DFT results

crystal & space group & theory & B$_{R}$ (300 K, r2SCAN) [GPa] & experiment \\
\hline
cubic Mg23 Sr6 Zn1 & No. 225 & r²SCAN, Reuss's bound at 300 K & 28.8 & - \\
orthorhombic Pd1 Sc1 Zn1 & No. 62 & r²SCAN, Reuss's bound at 300 K & 99.5 & - \\
orthorhombic C2 Gd1 Ni1 & No. 38 & r²SCAN, Reuss's bound at 300 K & 146.9 & - \\
NaCl-type yttrium antimonide & - & r²SCAN, Reuss's bound at 300 K & 61.7 & bulk modulus = 58 GPa \\
cubic As3 Co4 Mn4 Sb1 & No. 215 & r²SCAN, Reuss's bound at 300 K & 107.2 & - \\